Computed values

| Formula | Space group | Functional | Remark | Result |
|---|---|---|---|---|
| Al2O9PuSr3 | P-3m1 | r2SCAN meta-GGA | - | unit cell volume 182.0 Å³; number of atoms in the cell 15; volume per atom 12.13 Å³ |
| PbC6ClF | P1 | r2SCAN meta-GGA | - | unit cell volume (Z = 2) 263.9 Å³ |
| Tl2AgGaF6 | R3 | r2SCAN meta-GGA | - | unit cell volume (hexagonal axes) 498.9 Å³; number of atoms in the cell 30; volume per atom 16.63 Å³ |
| VAu7 | Fm-3m | HSE06 hybrid DFT | - | unit cell volume (32 atoms) 561.6 Å³; volume per atom 17.55 Å³ |
| Al2C2Cr3Nb | P3m1 | AM05 | - | unit cell volume (Z = 1) 93.81 Å³ |
| Cd3HgSe3Te3Zn2 | Cm | HSEsol | - | unit cell volume 692.7 Å³; number of atoms in the cell 24 |
| Co2CrTa2V | C2/m | r2SCAN meta-GGA | - | unit cell volume 159.1 Å³; number of atoms in the cell 12 |
| ordered W0.25Mo0.75S1.5Se0.5 | Imm2 | GFN1-xTB (tight binding) | doubtful: it relaxed to a cell whose proportions differ from the given one's by over 8% | unit cell volume 432.6 Å³; number of atoms in the cell 24 |
| Al2Te3 | Cc | r²SCAN+rVV10 | - | unit cell volume 639.4 Å³; number of atoms in the cell 20 |
| GeMgO6Ti2 | R3 | r2SCAN meta-GGA | - | unit cell volume (hexagonal axes) 329.1 Å³; number of formula units Z 3; volume per atom 10.97 Å³ |
| GePt3Si3Zr | Pm | PET-OMAD-S (machine-learned potential) | - | unit cell volume 125.8 Å³; number of formula units Z 1 |
| Cd4SeTe3 | P3m1 | HSE12 | - | unit cell volume 268.9 Å³; number of formula units Z 1; volume per atom 33.61 Å³ |
| PdTa6W | I4/mmm | r²SCAN+D3(BJ)-ATM | - | unit cell volume (16 atoms) 274.9 Å³ |
| BN5Sc4 | R-3m | DFT (PBE) | - | unit cell volume (hexagonal axes) 309.6 Å³; number of formula units Z 3; volume per atom 10.32 Å³ |
| 3R-MoS2 | R3m | rev-vdW-DF2 | - | unit cell volume (hexagonal axes, Z = 3) 160.6 Å³ |
| In3PdSr3 | C2/m | r2SCAN meta-GGA | - | unit cell volume 877.5 Å³; number of formula units Z 4 |
| Li3LaI6 | C2/m | r²SCAN+rVV10 | - | unit cell volume 696.2 Å³; number of formula units Z 2 |
| AsB3GaN3 | Pmm2 | PBE+D3(BJ) | - | unit cell volume 142.7 Å³; number of formula units Z 1 |
| half-Heusler MgNaP | - | DFT-LDA | - | unit cell volume (Z = 4) 243.2 Å³ |
| AgCd2Sc | Fm-3m | HSE06 hybrid DFT | - | unit cell volume 320.6 Å³; number of formula units Z 4; volume per atom 20.04 Å³ |
| Ba2Mg6Ge3 | P-62m | SevenNet-l3i5 (machine-learned potential) | - | unit cell volume (Z = 1) 297.5 Å³; volume per atom 27.04 Å³ |
| CoNbSi2Ta | Imm2 | r2SCAN meta-GGA | - | unit cell volume (10 atoms) 139.2 Å³ |
| Co2Si | Pnma | DFT (PBE) | - | unit cell volume 127.7 Å³; number of formula units Z 4 |
| PtS2Te2Zr | Cm | DFT (PBE) | - | unit cell volume 619.7 Å³; number of formula units Z 4; volume per atom 25.82 Å³ |